Calculated properties

formula, space group, system, functional, remark, result
V3W2Al, "P4/mmm, no. 123", -, r²SCAN, -, mean atomic volume 14.4 A^3/atom
Nb2Se, "C2/m, no. 12", "(20-1) surface, outermost layer Se, subsurface Nb and Nb", r²SCAN, -, work function 3.93 eV
LaYScMg, "F-43m, no. 216", -, r²SCAN, -, La magnetic moment 0.03 Bohr magnetons; Y magnetic moment 0.05 Bohr magnetons; Sc magnetic moment 0.08 Bohr magnetons
HfTa3W4, P4/mmm, -, PET-OMat-S (machine-learned potential), -, elastic modulus C44 49.88 GPa; Poisson's ratio (Voigt–Reuss–Hill average) 0.383; polycrystalline longitudinal sound velocity 4.059 km s⁻¹; isotropic aggregate VS 1.769 km s⁻¹; θD^el 229.5 K
NiSb2 on ZnTe(001), -, -, r2SCAN with HSE06 band edges, this method failed its lab check, n-SBH 1.57 eV; p-SBH 0.39 eV
SrMn2PN2, "P21, no. 4", -, r²SCAN, -, plasma energy ħω_p 1.39 eV; root-mean-square Fermi velocity 2.68 ×10⁵ m/s; ρ·λ 73.9 ×10⁻¹⁶ Ω m²; smallest principal plasma frequency 0.45 eV; maximum plasma frequency 2.27 eV; product of bulk resistivity and mean free path (ρ0λ) along the optimal axis 29.8 ×10⁻¹⁶ Ω m²
TaCo2Al, Fm-3m, -, PBEsol, -, formation energy per atom -0.48 eV per atom
C19H16O3, "P-1, no. 2", -, r2SCAN+rVV10, -, formation energy per atom -0.15 eV per atom
Zr3Co8Ga, "P3m1, no. 156", -, r²SCAN, -, formation energy per atom -0.21 eV per atom
Ba2Sr2Se3Te, "I4/mmm, no. 139", pressurized to 6 GPa, HSE06, -, mean atomic volume 31.6 A^3/atom
Fe2Co3Ga, "P-3m1, no. 164", elements: metals, r²SCAN, -, lowest energy change on exchanging the positions of two dissimilar atoms 0.21 eV
TaAl2, Cmcm, -, r²SCAN, -, bare intraband plasma frequency ħω_p 4.45 eV; minimum unscreened plasma energy over polarizations 3.61 eV; lowest-energy plasmon 18.20 eV; solar absorptance αs (opaque) 45 %; fraction of daylight transmitted by a 10-nm-thick film 22 %; width of the energy range where the principal components of Re ε differ in sign 0.00 eV